Calculations on C9H16B10N2 (P-1, #2) with r2SCAN+rVV10 yield a C 2p electron count per atom (filled states) of 2.8, a C 2p-band center vs. VBM (occupied states) of -4.91 eV, a H 1s electron count per atom (filled states) of 0.8, a H 1s-band center vs. VBM (occupied states) of -4.69 eV, a B 2p electron count per atom (filled states) of 2.1 and a B 2p-band center vs. VBM (occupied states) of -4.36 eV.
Calculations on Pnma Sb2Se3(100) on Cmc21 SrBi2Ta2O9(100) with r2SCAN+rVV10 yield an interface separation energy of 0.38 J/m2, a shortest interfacial contact distance of 2.13 Å and an interfacial dipole energy of -0.45 eV.
Calculations on MnRa2B6O12 (R-3, #148) with r2SCAN+U yield an on-site magnetic moment m_Mn of 4.33 μ_B.
With BLYP, we obtain for WPt2Se4STe (Cm) a DOS near EF (about ±0.2 eV) of 0.398 states/eV per atom.
With r2SCAN, we obtain for Ba3Lu4O9 (R3) an O 2p electron count per atom (filled states) of 5.1 and an O 2p-band center vs. VBM (occupied states) of -1.73 eV.
With LDA, we obtain for a sheet of Hg3Ga3Se4Te2 a DOS near EF (about ±0.2 eV) of 0.271 states/eV per atom.
Calculations on CoTiSi (P-62m, #189) with PBEsol+DMFT at 600 K with a fixed double counting yield a magnetic-ion PDOS normalized to the total DOS at the poorer DMFT gap edge (0 when the gap is absent or determined by a wide band) of 0.00 %.
With r2SCAN+U+rVV10, we obtain for FrFeBr4 (P21/c) a volume per atom of 35.6 A^3/atom.